Computed values

crystal	space group	method	result
KPO2F2	Pnma	DFT-r2SCAN	cell volume V (Z = 4) 369.8 Å³
GaAl2N2As	Imm2	MACE-MPA-0 (machine-learned potential)	cell volume 167.3 Å³; number of formula units Z 2
Th3Sb4	I-43d	DFT-r2SCAN	unit cell volume 848.4 Å³; number of formula units Z 4; volume per atom 30.30 Å³
PtZnGa	P42/mmc	DFT-r2SCAN	volume of the conventional unit cell 103.5 Å³; number of atoms in the cell 6
NaBrF4	I4/mcm	DFT-r2SCAN	cell volume (24 atoms) 339.8 Å³
HfSb2	P4/nmm	PET-OMAD-S (machine-learned potential)	unit cell volume (Z = 2) 141.3 Å³
W16AgAu	C2/m	PET-MAD-S 1.6 (machine-learned potential)	unit-cell volume (Z = 2) 580.1 Å³
Na5Bi2H	Amm2	DFT-r2SCAN	unit cell volume 488.5 Å³; number of atoms in the cell 16; volume per atom 30.53 Å³